Computed values

crystal & symmetry & system & functional & dimensionless figure of merit at 600 K, optimised over electron concentration, with the phonon thermal conductivity scaled from 300 K \\
\hline
AlSiP & P3m1 & temperature: 300 & derived from AMSET without the carriers' screening of phonons (r2SCAN's bands fitted to HSE06's, with spin-orbit coupling), and from the phonons' Boltzmann equation (r2SCAN) & 0.055 \\